Calculated properties

Ag1 F6 Ti1 (P-1, #2), (10-1) surface, terminated by half a plane of Ag, with F beneath by r2SCAN => m_loc of the uppermost Ag sites 0.56 μ_B
Br2 Cu3 O4 Sr2 (I4/mmm, #139), (001) surface, terminated by half a plane of Br, with Sr beneath by r2SCAN => m_loc of the uppermost Cu sites 0.57 μ_B
Ni2AlO4 (Fd-3m), (111) surface, ending in half a plane of Ni over Al by r2SCAN => m_loc of the uppermost Ni sites 1.53 μ_B
Cl4 Pa1 (I41/amd, #141), (100) surface, Cl-terminated, with PaCl2 beneath by r2SCAN+rVV10 => m_loc of the uppermost Pa sites 0.87 μ_B
Al1 O8 Ru1 Sr4 (Cmmm, #65), (101) surface, Al1 O8 Ru1 Sr4-terminated, with Al1 O8 Ru1 Sr4 beneath by r2SCAN => m_loc of the uppermost Ru sites 1.35 μ_B
EuHg (Pm-3m), (100) surface, ending in half a plane of Hg over Eu by r2SCAN => m_loc of the uppermost Eu sites 6.94 μ_B
Co2 Ge4 In1 Y4 (C2/m, #12), (100) surface, terminated by half a plane of In, with Ge beneath by r2SCAN => m_loc of the uppermost Co sites 1.47 μ_B
BiFeO4 (I41md), (100) surface, ending in O over BiFeO2 by r2SCAN => m_loc of the uppermost Fe sites 2.81 μ_B